Simulation summary

Formula  Symmetry  Theory  Remark  Result
NbGdSiN$_{4}$  #63  r²SCAN  -  mass per unit volume 7.23 g/cm^3; signed distance to the hull of all other phases (positive above) 177 meV per atom; E$_{coh}$ 6.15 eV atom⁻¹; N(E$_{F}$) 0.03 per eV per atom
RhCoS$_{3}$  #148  r²SCAN  -  mass per unit volume 5.65 g/cm^3; signed distance to the hull of all other phases (positive above) 27 meV per atom; E$_{coh}$ 4.33 eV atom⁻¹
Ga$_{2}$In$_{6}$N  #225  r²SCAN  -  mass per unit volume 6.876 g/cm^3; mean nearest-neighbour distance 2.568 Å; a-axis length 9.336 Å; d$_{avg}$ (In site to first-shell neighbours) 2.359 Å
Te$_{3}$Se$_{4}$  #166  r²SCAN+rVV10  -  mass per unit volume 6.41 g/cm^3; signed distance to the hull of all other phases (positive above) 134 meV per atom; E$_{coh}$ 2.50 eV atom⁻¹; N(E$_{F}$) 0.60 per eV per atom
Mg$_{2}$Y$_{2}$La  #63  r²SCAN  -  mass per unit volume 4.00 g/cm^3
Pt$_{4}$Ni$_{3}$  #146  r²SCAN  -  mass per unit volume 16.70 g/cm^3; signed distance to the hull of all other phases (positive above) 47 meV per atom; E$_{coh}$ 5.32 eV atom⁻¹; N(E$_{F}$) 0.97 per eV per atom
amorphous Ta72Zr28 oxide  -  r²SCAN+rVV10  a learned potential made the glass  dens. 7.14 g/cm^3
Co$_{2}$Ra$_{3}$O$_{7}$  #13  r²SCAN  -  mass per unit volume 8.30 g/cm^3; signed distance to the hull of all other phases (positive above) 133 meV per atom; E$_{coh}$ 4.78 eV atom⁻¹